Computed values

When Ba1 Ge1 Li2 Se4 (I4̄2m, no. 121) is calculated with r2SCAN, the M_tot per f.u. is 0.00 μB. When As3 Li1 O8 (P2₁/c, no. 14) is calculated with HSEsol, the total magnetic moment per formula unit is 0.00 μB. We ran r²SCAN+rVV10 on Mo3 Ra1 Te3 (P6₃/m, no. 176) and found that its net moment is 0.00 μB/formula unit. We ran PBE+U on Ni1 O6 Sr2 Te1 (I4/m, no. 87) and found that its magnetic moment is 0.00 μB per formula unit. When Mn1 Ni1 P1 (P4/nmm, no. 129) is calculated with PBEsol (remark: other calculations of this phase find no net moment), the net magnetisation is 2.01 μB per formula unit. When Co2NiRh (Pmma) is calculated with r2SCAN, the total spin moment is 5.58 μB/formula unit. When C14 HfFe₂ (P6₃/mmc, no. 194) is calculated with PBEsol, the total spin moment is 2.76 μB/formula unit. We ran r2SCAN on fluorite europium difluoride (remark: the magnetic order is undecided) and found that its net magnetic moment is 7.00 μB/formula unit. We ran r²SCAN+rVV10 on sodium iodate (NaIO₃) (Pnma, no. 62) and found that its magnetic moment is 0.00 μB/formula unit. We ran r2SCAN on B2 C1 Pt2 Sr1 (I4/mmm, no. 139) and found that its magnetic moment is 0.00 μB/formula unit. When Ca1 F6 Nb1 (R3̄m, no. 166) is calculated with r2SCAN (remark: the magnetic order is undecided), the total spin moment is 1.00 μB/formula unit. We ran r²SCAN0 on double perovskite Cs₂KScCl₆ and found that its magnetic moment is 0.00 μB per formula unit. When nickel monoxide (NiO) (R3m, no. 160) is calculated with r²SCAN+U, the total spin moment per formula unit is 0.00 μB. When Co5 Ge2 Ru3 Si2 (Pmm2, no. 25) is calculated with PBE (remark: another spin order may be lower), the total magnetic moment is 1.19 μB/formula unit. When Pd2Pt2Cu (P-3m1) is calculated with r2SCAN, the magnetic moment per formula unit is 0.00 μB. When ZrVGe (I4/mmm) is calculated with r2SCAN, the total spin moment is 0.00 μB per formula unit. When Bi2 Li3 Sc1 (P3̄m1, no. 164) is calculated with r2SCAN, the net moment is 0.00 μB/formula unit. We ran r2SCAN on Cu1 Ga1 P2 Sr1 (Imma, no. 74) and found that its magnetic moment per formula unit is 0.00 μB. We ran HSE06 on S1 Se7 Zn8 (F4̄3m, no. 216) and found that its magnetic moment is 0.00 μB per formula unit. We ran r²SCAN+U on Ac5 Np2 O12 (P1, no. 1) and found that its magnetic moment is 5.00 μB per formula unit. We ran PBEsol on As1 Cu1 Fe1 O6 Sb1 (R3, no. 146) (remark: another spin order may be lower) and found that its total spin moment is 2.98 μB/formula unit. When Cd1 Mg1 P4 Sn2 (I4̄, no. 82) is calculated with r²SCAN+rVV10, the total magnetic moment is 0.00 μB/formula unit. We ran r2SCAN on Dy4Cu3Ga (Im-3m) (remark: 4f moments left out) and found that its net moment is 0.00 μB/formula unit. When Ag1 Er1 Pb1 (P6̄2m, no. 189) is calculated with PBEsol (remark: other calculations of this phase find no net moment), the magnetic moment per formula unit is 2.54 μB. We ran r²SCAN+U on Y4NiV3O16 (C222) and found that its net moment per formula unit is 0.00 μB. When Br1 Ca2 Ni1 O3 (P4/nmm, no. 129) is calculated with r²SCAN+U+rVV10, the net magnetic moment is 1.00 μB per formula unit. We ran rev-vdW-DF2 on Au2 U1 (Cmmm, no. 65) and found that its total magnetic moment per formula unit is 0.00 μB. When Co4 Ni5 Pt1 (Amm2, no. 38) is calculated with r2SCAN (remark: another spin order may be lower), the net moment per formula unit is 11.46 μB. We ran PBE on Gd1 Mg1 Pd2 (Fm3̄m, no. 225) and found that its magnetic moment is 0.00 μB per formula unit. When NaTbO2 (R-3m) is calculated with r2SCAN (remark: other calculations of this phase find no net moment), the total spin moment per formula unit is 6.0 μB. When yttrium indium oxide (YInO₃) (I2₁2₁2₁, no. 24) is calculated with HSE06, the M_tot per f.u. is 0.00 μB. We ran PBEsol on Fe2 Pt1 Ta1 (I4̄m2, no. 119) and found that its net magnetic moment is 3.57 μB/formula unit.